TiMn<sub>2</sub>Ga<sub>5</sub> (I4/mmm, no. 139); r²SCAN; volume of the conventional unit cell: 233.9 Å³; number of atoms in the cell: 16
CaSnTe<sub>2</sub> (R-3m, no. 166); mBEEF; unit-cell volume (hexagonal axes): 397.8 Å³; number of atoms in the cell: 12
NaUF5·H2O (P21/c); r2SCAN+U; volume of the conventional unit cell: 462.8 Å³; number of formula units Z: 4
WMoCr (P3m1); GGA-PBEsol; cell volume V: 84.74 Å³; number of formula units Z: 2
WReO<sub>6</sub> (P4/mmm, no. 123); WC; volume of the unit cell (Z = 1): 108.5 Å³
CaAl<sub>2</sub>O<sub>4</sub> (P2<sub>1</sub>/m, no. 11); r²SCAN; volume of the conventional unit cell: 144.6 Å³; number of formula units Z: 2; volume per atom: 10.33 Å³
BaCaSe2 (P63/mmc); LDA; cell volume V (8 atoms): 230.2 Å³
MnCoSe (F-43m, no. 216); GGA-PBE; cell volume V: 178.4 Å³; number of atoms in the cell: 12
Cu<sub>2</sub>NiAl<sub>3</sub> (P4/mmm, no. 123); r2SCAN+rVV10; unit cell volume (6 atoms): 74.35 Å³
InGaP2 (P3m1); SevenNet-0+D3(BJ) (machine-learned potential); cell volume: 91.00 Å³; number of formula units Z: 1; volume per atom: 22.75 Å³
GaPGeS (P3m1); r2SCAN+rVV10; unit cell volume (Z = 1): 87.87 Å³
Sc<sub>3</sub>AuGa<sub>2</sub> (P4/mmm, no. 123); SOGGA; unit-cell volume: 109.9 Å³; number of atoms in the cell: 6
YGe<sub>2</sub> (I4<sub>1</sub>/amd, no. 141); r²SCAN; conventional cell volume: 259.6 Å³; number of formula units Z: 4; volume per atom: 21.63 Å³
La<sub>3</sub>Ag<sub>3</sub>Sb<sub>4</sub> (I-43d, no. 220); r2SCAN+rVV10; volume of the unit cell: 1053 Å³; number of formula units Z: 4; volume per atom: 26.33 Å³
SiSe (Cmc21); HSE06+D3(BJ); volume of the conventional unit cell: 185.8 Å³; number of atoms in the cell: 8
MgHg<sub>2</sub>S<sub>3</sub> (Cc, no. 9); SevenNet-0 (machine-learned potential); unit-cell volume (Z = 4): 617.7 Å³